| compound | space group | functional | result |
|---|---|---|---|
| Na3Np2TcN6 | C2/m | r2SCAN | electron effective mass along the b axis 0.11 m0; electron effective mass along a direction 2° from [100] 3.6 m0; m_e* (2° from c*) 34 m0 |
| orthorhombic InLiRb2As2 | Ibam, orthorhombic | r²SCAN+rVV10 | electron mass parallel to the c-axis 0.16 m0; electron effective mass along [100] 0.17 m0; electron effective mass along the b axis 0.19 m0 |